DFT results

CePt<sub>2</sub>B (P6<sub>2</sub>22); r2SCAN meta-GGA; unscreened plasma energy of free electrons 2.29 eV; least unscreened plasma energy over polarisations 1.95 eV; lowest plasmon 11.94 eV; sunlight absorbed by an opaque piece 47 %; daylight through a 10 nm film 29 %; width of hyperbolic range 0.00 eV
K2PdBi2 (Cmcm); r2SCAN+rVV10; electron density of states mass 0.74 m_e; effective density of conduction states at 300 K 1.6e+19 per cm³; distance to the next conduction band 0.26 eV; hole mass 1.9 m_e; hole density of states mass 4.8 m_e; effective density of valence states at 300 K 2.7e+20 per cm³